DFT results

BaSrMgSe3 (space group No. 62); r²SCAN+rVV10; hole mass (along c) 0.63 m_e; hole mass (along a) 1.4 m_e; hole mass (along b) 2.2 m_e
La2MgZnS5 (space group Cmc21); r²SCAN; hole mass (along b) 0.62 m_e; hole mass (along c) 1.2 m_e; hole mass (along a) 1.5 m_e
KTbCr2O8 (space group P212121); r²SCAN; hole mass (along a) 15 m_e; hole mass (along b) 18 m_e; hole mass (along c) 34 m_e
Rb2CaSi4O10 (space group No. 2); r²SCAN; hole mass (at 18° from b) 5.5 m_e; hole mass (at 2° from c) 13 m_e
La2GdB10O19 (space group No. 5); r²SCAN; hole mass (along b) 10 m_e; hole mass (along a) 38 m_e
WMo3Te4Se4 (space group No. 156); r²SCAN+rVV10; hole mass (in the ab plane) 0.93 m_e
KTlFeCl5 (space group C2/c); r²SCAN+U+rVV10; hole mass (at 19° from the normal to the bc plane) 1.8 m_e; hole mass (along b) 8.8 m_e; hole mass (at 19° from c) 29 m_e
BaAg4Se3 (space group No. 63); r²SCAN; hole mass (along a) 0.14 m_e; hole mass (along c) 1.2 m_e; hole mass (along b) 1.7 m_e
Ag3TeS3Br (space group No. 160); r²SCAN+rVV10; hole mass (in the ab plane) 2.6 m_e; hole mass (along c) 1.1 m_e
Cs2IrBr2F4 (space group No. 139); r²SCAN+rVV10; hole mass (in the ab plane) 4.0 m_e; hole mass (along c) 1.7 m_e
RbFeRu2O8 (space group No. 12); r²SCAN+U; hole mass (along b) 1.0 m_e; hole mass (along a) 1.5 m_e
TlCdPS4 (space group No. 11); r²SCAN+rVV10; hole mass (at 18° from c) 0.51 m_e; hole mass (at 18° from the normal to the bc plane) 0.94 m_e; hole mass (along b) 2.1 m_e
K2NdErTe4 (space group No. 10); r²SCAN+rVV10; hole mass (along a) 0.38 m_e; hole mass (along b) 0.38 m_e; hole mass (normal to the ab plane) 2.1 m_e
BaMn6O12 (space group No. 12); r²SCAN+U; hole mass (along b) 13 m_e; hole mass (at 3° from a) 31 m_e
Pa3PuN7 (space group No. 63); r²SCAN; hole mass (along b) 2.8 m_e; hole mass (along c) 3.8 m_e; hole mass (along a) 5.5 m_e
ZnV2O4 (space group No. 88); r²SCAN+U; hole mass (in the ab plane) 3.9 m_e; hole mass (along c) 19 m_e